First-principles data

a-Ta<sub>28.57</sub>O<sub>71.43</sub>, As<sub>Ta</sub> center, site average; HSE06 (remark: this method failed its lab check; a learned potential made the glass); trap level E<sub>t</sub> − E<sub>v</sub> (0/1+): 0.98 eV; trap depth E<sub>c</sub> − E<sub>t</sub> (0/1+): 3.90 eV; trap level E<sub>t</sub> − E<sub>v</sub> (1−/0): 3.77 eV; trap depth E<sub>c</sub> − E<sub>t</sub> (1−/0): 1.11 eV; trap level E<sub>t</sub> − E<sub>v</sub> (2−/1−): 2.14 eV; trap depth E<sub>c</sub> − E<sub>t</sub> (2−/1−): 2.75 eV